formula	symmetry	functional	photon energy hν at the 1 per micron onset of direct absorption [eV]	computed absorption onset relative to the band gap [eV]	photon energy hν at the 10 per micron onset of direct absorption [eV]	α_direct at λ = 589 nm [per μm]	photovoltaic efficiency limit of a 0.5 μm film from direct optical transitions [%]
monoclinic KNb(PO4)2	#15	r2SCAN shifted to the HSE06 gap	4.38	0.05	4.52	0.00	0.0
Tl3AcAs2O6	P-3m1	r2SCAN shifted to the HSE06 gap	3.77	0.11	4.15	0.00	0.4
Ba7Pd(BO3)6	R-3	r2SCAN shifted to the HSE06 gap	3.02	0.01	3.02	0.00	4.2
C4H6FKN2O6S	P-1	r2SCAN+rVV10 shifted to the HSE06 gap	5.72	0.02	5.79	0.00	0.0
monoclinic KNaSi2O5	#14	r2SCAN shifted to the HSE06 gap	6.75	0.34	8.35	0.00	0.0
aubertite (CuAl(SO4)2Cl·14H2O)	-	r2SCAN+rVV10 shifted to the HSE06 gap	6.27	1.37	10.26	0.00	0.0
monoclinic In2Mo2O7(SeO3)2·H2O	#15	r2SCAN shifted to the HSE06 gap	4.53	0.04	5.11	0.00	0.0
monoclinic C6H10N8O8Zn3	#14	r2SCAN+rVV10 shifted to the HSE06 gap	6.37	0.15	7.09	0.00	0.0
trigonal K3ScTa2O8	#164	r2SCAN shifted to the HSE06 gap	5.96	0.12	6.46	0.00	0.0
triclinic C12H11NO4	#2	r2SCAN+rVV10 shifted to the HSE06 gap	4.01	0.09	4.11	0.00	0.0
triclinic Sr5Al10Si14O48	#1	r2SCAN shifted to the HSE06 gap	7.16	1.03	8.36	0.00	0.0
monoclinic Bi2InCrO6	#14	r2SCAN+U shifted to the HSE06 gap	3.32	0.51	4.19	0.00	2.5